First-principles data

According to r2SCAN+U, Zn4Ni5Te3O18 (space group P3, trigonal) (remark: the magnetic order is undecided) has a net magnetic moment μ of 0.07 Bohr magnetons per atom.
According to r2SCAN+rVV10, AgGaTe3 (space group C2/c, monoclinic) has a VB1–VB2 splitting of 0.42 eV.
According to r2SCAN+SOC, a substitutional Sn impurity at the Al site in SrTiPt2Al (space group I-4m2, tetragonal) (1/5 substitution) has a substitution energy E_sub of 0.65 eV.
At the r2SCAN+rVV10 level, SrIn2S4 (space group Fddd) shows an effective hole mass parallel to b of 0.61 m_e, a m_h* (∥ a) of 2.3 m_e and a hole effective mass along the c axis of 2.6 m_e.
According to r2SCAN+rVV10, the Fm-3m scandium arsenide (100)/I41/amd thorium tetrachloride (001) interface, fit 2 (remark: this method failed a lab check: work of separation) has a work of separation of 0.504 J/m^2.
At the r2SCAN+rVV10 level, RbTlGeSe2S (space group C2/m, monoclinic) shows a germanium electric field gradient (V_zz) of 6.12 ×10²¹ V/m², an electric field gradient asymmetry η at the germanium nucleus of 0.87, a magnitude of the Ge quadrupole coupling constant of 29.0 MHz, a highest zero-field quadrupole resonance frequency of the Ge nuclei of 4.53 MHz, a sulfur electric field gradient (V_zz) of -14.4 ×10²¹ V/m² and an electric field gradient asymmetry η at the sulfur nucleus of 0.60.
At the r2SCAN+rVV10 level, C8H8N2Br2 (space group C2/m) shows a bulk modulus K of 12 GPa.
At the r2SCAN+rVV10 level, Rb3NaAu2P2 (space group Pm) shows a VB1–VB2 splitting of 0.54 eV.
At the r2SCAN+rVV10 level, MnPSe3 (space group R-3) shows an rms thermal displacement of Mn atoms parallel to c at 298 K of 0.156 angstrom, an rms vibrational amplitude of manganese in a direction perpendicular to c at 298 K of 0.117 angstrom, an rms thermal displacement of P atoms parallel to c at 298 K of 0.120 angstrom, an rms vibrational amplitude of phosphorus in a direction perpendicular to c at 298 K of 0.090 angstrom, an rms thermal displacement of Se atoms parallel to c at 298 K of 0.131 angstrom and an rms vibrational amplitude of selenium in a direction perpendicular to c at 298 K of 0.104 angstrom.
At the r²SCAN level, La5CoPb3 (space group P63/mcm, hexagonal) shows a site-resolved magnetic moment (Co) of 1.12 Bohr magnetons and a site-resolved magnetic moment (Pb) of 0.05 Bohr magnetons.
At the r²SCAN level, a substitutional Sn impurity at the Te site in 1T-TiTe2 (space group P-3m1, trigonal) (1/18 substitution) shows a D(E) averaged from about 0.4 eV below to about 0.4 eV above E_F of 0.522 states/eV per atom.
According to r2SCAN+rVV10, the Fm-3m aluminum(111)/Fd-3m SrPd2(111) interface has a work of separation of 2.53 J/m^2, a shortest interatomic distance across the interface of 2.48 angstrom and a contact potential difference Φ(Al) − Φ(SrPd2) of 1.14 eV.
At the r²SCAN level, a neutral missing O atom in CaHf15O31 (space group P1, triclinic) (O-rich) shows a formation energy of 5.66 eV.
At the r2SCAN+rVV10 with HSE06 band edges level, Fm-3m platinum(100) on F-43m indium arsenide (100) (remark: this method failed a lab check: a barrier's change between two metals on one substrate) shows an n-type SBH of -0.0157 eV and a p-type SBH of 0.306 eV.
At the r²SCAN level, SrYAgSe3 (space group Cmcm) shows a CBM effective mass of 0.70 m_e.
According to r2SCAN+rVV10 with HSE06 band edges, a film of Pmn21 Cu2MgSiS4(010) on Cmcm indium(I) bromide (010) has a ΔE_v (Cu2MgSiS4 relative to InBr) of -1.24 eV and a ΔE_c (Cu2MgSiS4 relative to InBr) of 0.56 eV.
According to r²SCAN, Dy3WO6(BO3) (space group P63, hexagonal) has a nonlinear optical Miller delta δ_M of 0.014 pm/V.
According to r2SCAN+rVV10, RbAgMgSe2 (space group Cmme, orthorhombic) has a band gap pressure coefficient of 51.9 meV/GPa, a computed band gap volume deformation potential of -1.21 eV, a computed a_V (lowest direct gap) of -1.21 eV and a bulk modulus of elasticity of 23.4 GPa.
At the r2SCAN+rVV10 level, LiCl3 (space group P21/m, monoclinic) shows an effective hole mass parallel to b of 1.2 m_e and a hole effective mass at 22 degrees from the direction perpendicular to the bc plane of 5.9 m_e.
According to r2SCAN and r2SCAN+rVV10, BaCuAsS4 (space group I-4) has a high-frequency dielectric constant of 6.37, an ε_0 − ε_∞ of 4.32, a refractive index n of 2.52, a Δn of 0.184, a normal-incidence reflectivity from ε_∞ of 0.187 and an α_e of 28.2 Å³ per formula unit.
At the r²SCAN level, HfZr5Rh6 (space group C2/m, monoclinic) shows a real part of the dielectric function at 633 nm of 1.8 and an imaginary relative permittivity (2nk) at 633 nm of 23.
At the HSE06 level, BaMg2AsBi (space group P3m1, trigonal) (ordering with Cm symmetry, 50% of pairs unlike) shows a lattice parameter a of 4.677 angstrom, a unit cell dimension c of 8.014 angstrom, a density of 5.138 g/cm^3 and an average nearest-neighbor distance of 2.895 angstrom.
At the r²SCAN level, the (0001) CsK2YNb2O8 surface (space group P-3, trigonal) (remark: may be polar) shows a surface energy γ of 0.76 J/m^2.
According to r2SCAN+rVV10 shifted to the HSE06 gap, K2PuI4Br2 (space group C2/m, monoclinic) has a refractive index at 589 nm at 51° to the c axis of 1.99, a n(589 nm) at 13° from the a axis of 2.20 and a refractive index at 589 nm for light polarized along b of 2.50.
According to r²SCAN, Cd3PCl3 (space group Pm) has a harmonic mean of the directional hole effective masses of 0.382 m_e, a G_H of 6.44 GPa, an isotropic Young's modulus in the Voigt–Reuss–Hill (VRH) scheme of 16.78 GPa, a Poisson's ratio (Hill) of 0.302 and an isotropic aggregate V_P of 2.467 km s⁻¹.
At the r2SCAN+rVV10 level, La4Sb2AsSe (space group P2/m, monoclinic) shows an optical reflectivity R at 450 nm of 34 %, an optical reflectivity R at 550 nm of 32 %, an optical reflectivity R at 633 nm of 33 % and an optical reflectivity R at 650 nm of 33 %.
According to r²SCAN, the (100) XA-type Fe2CoSi surface (top layer FeCo, then FeSi and, on the other side, top layer FeSi, then FeCo) has an average surface energy of 2.58 J/m^2 and a mean tensile surface stress τ (in-plane average) of 2.9 N/m.
According to r²SCAN, Y2MgAu2 (space group P4/mbm, tetragonal) has an ε″ (interband, 0.5 eV) of 62, an ε″ (interband, 0.75 eV) of 39, an ε″ (interband, 1 eV) of 38, an ε″ (interband, 1.25 eV) of 26, an ε″ (interband, 1.5 eV) of 20 and an ε″ (interband, 2 eV) of 9.1.
According to r²SCAN, LaSnSbO6 (space group P312) has an implicit (volume expansion) part of the temperature derivative of the energy gap at room temperature of -0.11 meV/K, a band gap shift due to zero-point lattice expansion of -48 meV and a thermal expansion (TE) correction to the static-lattice bandgap at room temperature of -65 meV.
At the r2SCAN + spin-orbit coupling level, LaV3O9 (space group C2221, orthorhombic) shows a r²SCAN energy gap with spin-orbit interaction of 2.96 eV.
According to rVV10, PN2F5 (space group Immm, orthorhombic) has a computed E_g of 5.94 eV.
At the r2SCAN+rVV10 level, the (101) In4As3Te surface (space group I-42m, tetragonal) (top layer Te, then In and, on the other side, top layer In, then As) shows an average surface energy of 0.45 J/m^2 and a mean tensile surface stress τ (in-plane average) of 1.7 N/m.